First-principles data

Task: estimate the r2SCAN meta-GGA result for Ag₂S₃Si (space group Cc, No. 9).
Answer: stiffness coefficient c46 -3.8 GPa

Task: estimate the HSE06 with spin–orbit coupling result for p-type transport in C₃N₆Y₂ (space group R3̄c, No. 167).
Answer: maximum S²σ/τ at room temperature 30 ×10¹⁰ W/(m K² s), maximum S²σ/τ at 600 K 38 ×10¹⁰ W/(m K² s) and maximum S²σ/τ at 900 K 37 ×10¹⁰ W/(m K² s)

Q: What does mBEEF give for GaAl5As5Sb (space group P3m1)?
A: The hole eff. mass (directional harmonic avg.) is 0.298 m₀.

Q: What does MS-B86bl give for C4H7BrINTe2 (space group Cc) (at 3 GPa)?
A: The hole eff. mass (directional harmonic avg.) is 2.455 m₀.

Task: estimate the r²SCAN+U result for barium iron scandium oxide (Ba₂FeScO₅) (space group P2₁/m, No. 11).
Answer: n(O 2p) per atom summed over filled states 5.2 and occupied O 2p band centre relative to the VBM -2.02 eV

Task: estimate the DFT (PBEsol) result for AsPRu₃ (space group P3m1, No. 156) ((1,1) superlattice).
Answer: V/N 14.3 Å^3/atom

Task: estimate the r2SCAN meta-GGA result for iridium platinum silicide (IrPtSi₄) (space group I4₁/amd, No. 141).
Answer: N(EF) with SOC 0.20 per eV per atom and E_coh (SOC) 5.55 eV per atom

Task: estimate the r²SCAN with spin–orbit coupling result for NbFeCoIn intermetallic (space group F4̄3m, No. 216).
Answer: orbital contribution to the Co magnetic moment with spins oriented along the c axis 0.064 μB, iron orbital moment m_orb for S ∥ a 0.047 μB and cobalt orbital moment m_orb for S ∥ a 0.066 μB